Within r²SCAN+rVV10, C₂₁H₁₄N₂O₂ (space group No. 2) is found to have an electron effective mass mn* (density of states) of 4.9 m₀, an effective density of states for electrons at room temperature of 2.7e+20 per cm³, a splitting between the lowest and second-lowest conduction bands of 0.01 eV, an effective mass of a hole (m*h) of 4.3 m₀, a hole DOS effective mass of 3.6 m₀ and a 300 K effective density of valence-band states NV of 1.7e+20 per cm³.